Rb3Al4SbBr12 (I23); r2SCAN+rVV10; formation energy with respect to competing phases: 25 meV/atom
Ca7As3 (P63mc); r²SCAN; formation energy with respect to competing phases: 33 meV/atom
MoTc3Al2B4 (Amm2); r²SCAN; formation energy with respect to competing phases: -17 meV/atom; DOS at the Fermi level: 0.29 per eV per atom
CaCo2B2 (I4/mmm); r²SCAN; formation energy with respect to competing phases: -15 meV/atom; DOS at the Fermi level: 0.16 per eV per atom